First-principles data

Task: estimate the r²SCAN+U result for Co2P2O7 (P-1).
Answer: principal EFG component Vzz at the Co site 9.24 ×10²¹ V/m², Co-site field-gradient asymmetry parameter 0.53, modulus of the cobalt nuclear quadrupole coupling e²Qq/h 93.8 MHz, highest nuclear quadrupole resonance frequency of cobalt 19.5 MHz, principal EFG component Vzz at the P site 6.59 ×10²¹ V/m² and P-site field-gradient asymmetry parameter 0.06